- TaWAl3Si (space group C222_1): DFT-r2SCAN magnetic moment 0.00 μB per formula unit
- ZrVP (space group P-62m): DFT-HSE06 total magnetic moment per formula unit 1.45 μB
- SrCaAgF5 (space group Pmmn): DFT-r2SCAN magnetic moment per formula unit 0.00 μB
- LaBiFeAlO6 (space group R3): DFT-r2SCAN (remark: not the ground state) total spin moment 5.0 μB per formula unit
- RbSm2CuSe4 (space group Cmcm): DFT-r2SCAN (remark: 4f moments left out) magnetic moment 0.00 μB per formula unit
- CsSrBr3 (space group Pnma): DFT-r2SCAN M_tot per f.u. 0.00 μ_B
- Co3Ni4 (space group I4/mmm): DFT-r2SCAN net moment per formula unit 8.30 μB
- CaRu2ZrO6 (space group R32): DFT-PBE (remark: another spin order may be lower) net moment 1.99 μB/formula unit
- Na5As2H (space group Amm2): DFT-r2SCAN total spin moment 0.00 μB/formula unit
- Mn2Co2Ni2SnGe (space group R-3m): DFT-r2SCAN net moment per formula unit 10.6 μB
- Co2GaGe2 (space group P-3m1): DFT-PBE total magnetic moment per formula unit 0.00 μB
- Zr7F26 (space group Ibam): DFT-r2SCAN (remark: the magnetic order is undecided) net magnetic moment 0.00 μB/formula unit